First-principles data

compound	space group	case	method	Seebeck coefficient at 600 K (doping 1e+18 per cm³) [μV/K]	Seebeck coefficient at 600 K (doping 1e+19 per cm³) [μV/K]	Seebeck coefficient at 600 K (doping 1e+20 per cm³) [μV/K]	Seebeck coefficient at 600 K (doping 1e+21 per cm³) [μV/K]
Sr4GaTaO8	Cmmm	holes	HSE06 with spin–orbit coupling	734	536	339	154